La5Te in P4/mmm
functional: PBEsol
cell volume V (6 atoms): 200.1 Å³

Ca2ScNbO6 in R-3
functional: HSE06
cell volume V (hexagonal axes, 30 atoms): 369.3 Å³

In4Al3As4Bi3 in R3m
functional: r2SCAN
cell volume V (hexagonal axes): 1257 Å³
number of formula units Z: 3

ZnMgO2 in R-3m
functional: rev-vdW-DF2
cell volume V (hexagonal axes): 118.8 Å³
number of formula units Z: 3

Au2YCa in P4/mmm
functional: r2SCAN
cell volume V (4 atoms): 92.16 Å³

CoPdSn6 in R-3
functional: optPBE-vdW
cell volume V (hexagonal axes): 595.4 Å³
number of atoms in the cell: 24
volume per atom: 24.81 Å³

Zn7Ta in Fm-3m
functional: PBEsol
cell volume V (32 atoms): 464.1 Å³

HgCuZr2 in P4/mmm
functional: HSE06
cell volume V (4 atoms): 76.94 Å³
volume per atom: 19.24 Å³